Simulation summary

tetragonal ScCu2O4 in No. 88
functional: DFT (r2SCAN)
αa (300 K): 7.8 ppm/K
thermal expansion coefficient along the b axis at room temperature: 7.8 ppm/K
linear thermal expansion coefficient along the c axis at room temperature: 7.9 ppm/K

tetragonal CdCuAgSiS4 in No. 82
functional: DFT (r2SCAN)
αa (300 K): 6.6 ppm/K
thermal expansion coefficient along the b axis at room temperature: 6.6 ppm/K
linear thermal expansion coefficient along the c axis at room temperature: 10.9 ppm/K

monoclinic ordered TiGe0.25Si0.75 in No. 11
functional: DFT (r2SCAN)
αa (300 K): 7.1 ppm/K
thermal expansion coefficient along the b axis at room temperature: 8.3 ppm/K
linear thermal expansion coefficient along the c axis at room temperature: 10.3 ppm/K

tetragonal Hf2ON2 in No. 139
functional: DFT (r2SCAN)
αa (300 K): 2.8 ppm/K
thermal expansion coefficient along the b axis at room temperature: 2.8 ppm/K
linear thermal expansion coefficient along the c axis at room temperature: -2.9 ppm/K

orthorhombic Ir3RuO8 in No. 71
functional: DFT (r2SCAN)
αa (300 K): 2.1 ppm/K
thermal expansion coefficient along the b axis at room temperature: 4.7 ppm/K
linear thermal expansion coefficient along the c axis at room temperature: 4.1 ppm/K

tetragonal Hf3Ge2 in No. 127
functional: DFT (r2SCAN)
αa (300 K): 7.9 ppm/K
thermal expansion coefficient along the b axis at room temperature: 7.9 ppm/K
linear thermal expansion coefficient along the c axis at room temperature: 8.4 ppm/K

orthorhombic Ti5Si4 in No. 62
functional: DFT (r2SCAN)
αa (300 K): 7.5 ppm/K
thermal expansion coefficient along the b axis at room temperature: 8.5 ppm/K
linear thermal expansion coefficient along the c axis at room temperature: 8.3 ppm/K